DFT results

Within DFT-r2SCAN, La3NiZn in C2/m is found to have a 46 component of the elastic stiffness tensor in Voigt notation of 0.5 GPa.
La2CuSbS5 in Ima2 was studied in DFT-r2SCAN, where its 44 component of the elastic stiffness tensor in Voigt notation equals 34.9 GPa, its 55 component of the elastic stiffness tensor in Voigt notation equals 42.1 GPa and its 66 component of the elastic stiffness tensor in Voigt notation equals 46.2 GPa.
Ba4Zn3Ga in Pmm2 was studied in DFT-r2SCAN, where its 44 component of the elastic stiffness tensor in Voigt notation equals 11.6 GPa, its 55 component of the elastic stiffness tensor in Voigt notation equals 7.0 GPa and its 66 component of the elastic stiffness tensor in Voigt notation equals 7.6 GPa.
ZnBeS2 in I-42d was studied in DFT-r2SCAN, where its 11 component of the elastic stiffness tensor in Voigt notation equals 135 GPa, its 12 component of the elastic stiffness tensor in Voigt notation equals 65.9 GPa, its 13 component of the elastic stiffness tensor in Voigt notation equals 65.3 GPa, its 33 component of the elastic stiffness tensor in Voigt notation equals 127 GPa, its 44 component of the elastic stiffness tensor in Voigt notation equals 65.6 GPa and its 66 component of the elastic stiffness tensor in Voigt notation equals 66.3 GPa.
Within DFT-r2SCAN, BiCu2F6 in C2/m is found to have a 11 component of the elastic stiffness tensor in Voigt notation of 66.1 GPa, a 12 component of the elastic stiffness tensor in Voigt notation of 24.7 GPa, a 13 component of the elastic stiffness tensor in Voigt notation of 56.7 GPa, a 22 component of the elastic stiffness tensor in Voigt notation of 132 GPa, a 23 component of the elastic stiffness tensor in Voigt notation of 49.7 GPa and a 33 component of the elastic stiffness tensor in Voigt notation of 113 GPa.
Within DFT-r2SCAN, Eu5SiO4Cl6 in C2/c is found to have a 11 component of the elastic stiffness tensor in Voigt notation of 58.3 GPa, a 12 component of the elastic stiffness tensor in Voigt notation of 24.4 GPa, a 13 component of the elastic stiffness tensor in Voigt notation of 25.4 GPa, a 22 component of the elastic stiffness tensor in Voigt notation of 77.8 GPa, a 23 component of the elastic stiffness tensor in Voigt notation of 42.3 GPa and a 33 component of the elastic stiffness tensor in Voigt notation of 89.9 GPa.
Within DFT-r2SCAN, Mg2Rh4Ga3 in C2/m is found to have a 11 component of the elastic stiffness tensor in Voigt notation of 241 GPa, a 12 component of the elastic stiffness tensor in Voigt notation of 98.0 GPa, a 13 component of the elastic stiffness tensor in Voigt notation of 86.8 GPa, a 22 component of the elastic stiffness tensor in Voigt notation of 259 GPa, a 23 component of the elastic stiffness tensor in Voigt notation of 99.7 GPa and a 33 component of the elastic stiffness tensor in Voigt notation of 235 GPa.
Within r²SCAN+rVV10, C36H44 in P-1 is found to have a 45 component of the elastic stiffness tensor in Voigt notation of 0.5 GPa, a 46 component of the elastic stiffness tensor in Voigt notation of 3.1 GPa and a 56 component of the elastic stiffness tensor in Voigt notation of 0.2 GPa.
Within r²SCAN+U and HSE06, BiScCr2O6 in R3 is found to have a 15 component of the elastic stiffness tensor in Voigt notation of 1.7 GPa.
ZnIrF6 in P-31c was studied in DFT-r2SCAN, where its 11 component of the elastic stiffness tensor in Voigt notation equals 64.8 GPa, its 12 component of the elastic stiffness tensor in Voigt notation equals 30.2 GPa, its 13 component of the elastic stiffness tensor in Voigt notation equals 41.9 GPa, its 33 component of the elastic stiffness tensor in Voigt notation equals 103 GPa, its 44 component of the elastic stiffness tensor in Voigt notation equals 15.9 GPa and its 15 component of the elastic stiffness tensor in Voigt notation equals 9.4 GPa.
YSc2Fe9 in R-3m was studied in DFT-r2SCAN, where its 11 component of the elastic stiffness tensor in Voigt notation equals 194 GPa, its 12 component of the elastic stiffness tensor in Voigt notation equals 61.3 GPa, its 13 component of the elastic stiffness tensor in Voigt notation equals 78.9 GPa, its 33 component of the elastic stiffness tensor in Voigt notation equals 227 GPa, its 44 component of the elastic stiffness tensor in Voigt notation equals 61.9 GPa and its 14 component of the elastic stiffness tensor in Voigt notation equals 9.9 GPa.
La3Ni4Ge2Si2 in Immm was studied in DFT-r2SCAN, where its 44 component of the elastic stiffness tensor in Voigt notation equals 27.1 GPa, its 55 component of the elastic stiffness tensor in Voigt notation equals 50.3 GPa and its 66 component of the elastic stiffness tensor in Voigt notation equals 36.1 GPa.
manganese(II) bisulfate in P21/c was studied in r²SCAN+U, where its 44 component of the elastic stiffness tensor in Voigt notation equals 21.0 GPa, its 55 component of the elastic stiffness tensor in Voigt notation equals 12.5 GPa, its 66 component of the elastic stiffness tensor in Voigt notation equals 24.3 GPa, its 15 component of the elastic stiffness tensor in Voigt notation equals 3.6 GPa, its 25 component of the elastic stiffness tensor in Voigt notation equals 2.3 GPa and its 35 component of the elastic stiffness tensor in Voigt notation equals -1.1 GPa.
NbVAs in Pnma was studied in DFT-r2SCAN, where its 44 component of the elastic stiffness tensor in Voigt notation equals 116 GPa, its 55 component of the elastic stiffness tensor in Voigt notation equals 82.6 GPa and its 66 component of the elastic stiffness tensor in Voigt notation equals 132 GPa.
Nb14MoIr in P4/mmm was studied in DFT-r2SCAN, where its 11 component of the elastic stiffness tensor in Voigt notation equals 307 GPa, its 12 component of the elastic stiffness tensor in Voigt notation equals 139 GPa, its 13 component of the elastic stiffness tensor in Voigt notation equals 138 GPa, its 33 component of the elastic stiffness tensor in Voigt notation equals 298 GPa, its 44 component of the elastic stiffness tensor in Voigt notation equals 42.4 GPa and its 66 component of the elastic stiffness tensor in Voigt notation equals 37.5 GPa.
Within DFT-r2SCAN, Ti8GeSb2 in C2/m is found to have a 46 component of the elastic stiffness tensor in Voigt notation of 12.8 GPa.
Within DFT-r2SCAN, caesium tungstate in Pnma is found to have a 44 component of the elastic stiffness tensor in Voigt notation of 1.1 GPa, a 55 component of the elastic stiffness tensor in Voigt notation of 11.4 GPa and a 66 component of the elastic stiffness tensor in Voigt notation of 8.3 GPa.
Within DFT-r2SCAN, Mo2RuAl in Immm is found to have a 44 component of the elastic stiffness tensor in Voigt notation of 107 GPa, a 55 component of the elastic stiffness tensor in Voigt notation of 153 GPa and a 66 component of the elastic stiffness tensor in Voigt notation of 151 GPa.
Within DFT-r2SCAN, RbNa2Cu3As2 in R-3m is found to have a 11 component of the elastic stiffness tensor in Voigt notation of 62.3 GPa, a 12 component of the elastic stiffness tensor in Voigt notation of 19.9 GPa, a 13 component of the elastic stiffness tensor in Voigt notation of 22.2 GPa, a 33 component of the elastic stiffness tensor in Voigt notation of 28.9 GPa, a 44 component of the elastic stiffness tensor in Voigt notation of 29.9 GPa and a 14 component of the elastic stiffness tensor in Voigt notation of -6.5 GPa.
Within DFT-r2SCAN, LaRhPt in Imma is found to have a 44 component of the elastic stiffness tensor in Voigt notation of 63.8 GPa, a 55 component of the elastic stiffness tensor in Voigt notation of 63.4 GPa and a 66 component of the elastic stiffness tensor in Voigt notation of 39.2 GPa.
Within DFT-r2SCAN, Sc2HfZr3N6 in C2/m is found to have a 46 component of the elastic stiffness tensor in Voigt notation of 21.1 GPa.
Sr2Pt2Al3 in C2/m was studied in DFT-r2SCAN, where its 44 component of the elastic stiffness tensor in Voigt notation equals 67.1 GPa, its 55 component of the elastic stiffness tensor in Voigt notation equals 37.9 GPa, its 66 component of the elastic stiffness tensor in Voigt notation equals 29.3 GPa, its 15 component of the elastic stiffness tensor in Voigt notation equals -10.4 GPa, its 25 component of the elastic stiffness tensor in Voigt notation equals -1.5 GPa and its 35 component of the elastic stiffness tensor in Voigt notation equals 32.2 GPa.
Within DFT-r2SCAN, SrSn5 in Immm is found to have a 11 component of the elastic stiffness tensor in Voigt notation of 82.0 GPa, a 12 component of the elastic stiffness tensor in Voigt notation of 20.6 GPa, a 13 component of the elastic stiffness tensor in Voigt notation of 45.3 GPa, a 22 component of the elastic stiffness tensor in Voigt notation of 73.3 GPa, a 23 component of the elastic stiffness tensor in Voigt notation of 20.3 GPa and a 33 component of the elastic stiffness tensor in Voigt notation of 62.7 GPa.
Within DFT-r2SCAN, Ba2IrO4 in P4/mmm is found to have a 11 component of the elastic stiffness tensor in Voigt notation of 132 GPa, a 12 component of the elastic stiffness tensor in Voigt notation of 23.8 GPa, a 13 component of the elastic stiffness tensor in Voigt notation of 33.1 GPa, a 33 component of the elastic stiffness tensor in Voigt notation of 123 GPa, a 44 component of the elastic stiffness tensor in Voigt notation of 25.5 GPa and a 66 component of the elastic stiffness tensor in Voigt notation of 26.2 GPa.
monoclinic MnSb2S4 in C2/m was studied in r²SCAN+rVV10, where its 11 component of the elastic stiffness tensor in Voigt notation equals 57.4 GPa, its 12 component of the elastic stiffness tensor in Voigt notation equals 29.0 GPa, its 13 component of the elastic stiffness tensor in Voigt notation equals 16.2 GPa, its 22 component of the elastic stiffness tensor in Voigt notation equals 96.3 GPa, its 23 component of the elastic stiffness tensor in Voigt notation equals 18.6 GPa and its 33 component of the elastic stiffness tensor in Voigt notation equals 26.7 GPa.
C12H20Cl8N2Ni3O2 in P-1 was studied in r²SCAN+rVV10, where its 45 component of the elastic stiffness tensor in Voigt notation equals -0.2 GPa, its 46 component of the elastic stiffness tensor in Voigt notation equals 0.1 GPa and its 56 component of the elastic stiffness tensor in Voigt notation equals -1.4 GPa.
Fe2Pd9Au in P4/mmm was studied in DFT-r2SCAN, where its 11 component of the elastic stiffness tensor in Voigt notation equals 231 GPa, its 12 component of the elastic stiffness tensor in Voigt notation equals 157 GPa, its 13 component of the elastic stiffness tensor in Voigt notation equals 157 GPa, its 33 component of the elastic stiffness tensor in Voigt notation equals 233 GPa, its 44 component of the elastic stiffness tensor in Voigt notation equals 82.7 GPa and its 66 component of the elastic stiffness tensor in Voigt notation equals 86.2 GPa.
Within DFT-r2SCAN, Pt7Ga3 in C2/m is found to have a 11 component of the elastic stiffness tensor in Voigt notation of 285 GPa, a 12 component of the elastic stiffness tensor in Voigt notation of 200 GPa, a 13 component of the elastic stiffness tensor in Voigt notation of 173 GPa, a 22 component of the elastic stiffness tensor in Voigt notation of 296 GPa, a 23 component of the elastic stiffness tensor in Voigt notation of 181 GPa and a 33 component of the elastic stiffness tensor in Voigt notation of 294 GPa.
TiTaMo in C2/m was studied in DFT-r2SCAN, where its 46 component of the elastic stiffness tensor in Voigt notation equals -10.6 GPa.
Within DFT-r2SCAN, Zr2NiAl in P-1 is found to have a 44 component of the elastic stiffness tensor in Voigt notation of 61.9 GPa, a 55 component of the elastic stiffness tensor in Voigt notation of 48.4 GPa, a 66 component of the elastic stiffness tensor in Voigt notation of 20.9 GPa, a 14 component of the elastic stiffness tensor in Voigt notation of 23.3 GPa, a 15 component of the elastic stiffness tensor in Voigt notation of 7.1 GPa and a 16 component of the elastic stiffness tensor in Voigt notation of 1.2 GPa.
Within DFT-r2SCAN, Y2Pt2Sn in P4/mbm is found to have a 11 component of the elastic stiffness tensor in Voigt notation of 151 GPa, a 12 component of the elastic stiffness tensor in Voigt notation of 91.8 GPa, a 13 component of the elastic stiffness tensor in Voigt notation of 89.8 GPa, a 33 component of the elastic stiffness tensor in Voigt notation of 144 GPa, a 44 component of the elastic stiffness tensor in Voigt notation of 49.5 GPa and a 66 component of the elastic stiffness tensor in Voigt notation of 45.6 GPa.
Within DFT-r2SCAN, calcium metagermanate in C2/c is found to have a 44 component of the elastic stiffness tensor in Voigt notation of 52.6 GPa, a 55 component of the elastic stiffness tensor in Voigt notation of 35.1 GPa, a 66 component of the elastic stiffness tensor in Voigt notation of 56.7 GPa, a 15 component of the elastic stiffness tensor in Voigt notation of 13.5 GPa, a 25 component of the elastic stiffness tensor in Voigt notation of -10.4 GPa and a 35 component of the elastic stiffness tensor in Voigt notation of 24.5 GPa.